N4 Si1 Sn1 Zn2 in I$\bar{4}$ (biaxial ε$_{∥}$ = -1%, (001) plane) was studied in r²SCAN+D3(BJ), where its static ε$_{r}$ equals 10.2.
Within r2SCAN, Ag1 Cd2 F9 Rb3 in P$\bar{3}$m1 is found to have a principal component of the electric field gradient at the silver site of 0.16 ×10²¹ V/m², an EFG asymmetry parameter η at the Ag site of 0.00, a principal component of the electric field gradient at the cadmium site of -0.42 ×10²¹ V/m² and an EFG asymmetry parameter η at the Cd site of 0.00.
Within r²SCAN+rVV10, C15H18N2O in P1 is found to have an E$_{form}$ of -0.09 eV atom⁻¹.
Within r²SCAN+rVV10, Na3 Pa2 Sc1 Te6 in C2/m is found to have an E$_{form}$ of -1.16 eV atom⁻¹.